CuCNS in P63mc, +2.25% shear strain between [0001] and [11-20] by r2SCAN => hole eff. mass (directional harmonic avg.) 0.790 m_e, strain energy 0.210 meV atom⁻¹, shearing stress 0.183 GPa
DyPo in Fm-3m by r²SCAN+rVV10 => shear modulus G 16.1 GPa, elastic modulus 44.6 GPa, Poisson's ratio (μ) 0.38, D_calc 10 g/cm³, inverse volume compressibility 62.9 GPa, universal elastic anisotropy (AU) 66
rhombohedral NaSmS2 in R-3m by r²SCAN shifted to the HSE06 gap => n(E ⊥ c) at 589 nm 2.39, refractive index n in the crystallographic c direction at λ = 589 nm 2.24
monoclinic Ba4FeNbO8 in P21/c by r²SCAN+U shifted to the HSE06 gap => index of refraction at 589 nm approximately perpendicular to the bc-plane 2.02, index of refraction along b at a wavelength of 589 nm 2.04, n at 589 nm along the indicatrix axis 3° from the crystallographic c axis 2.05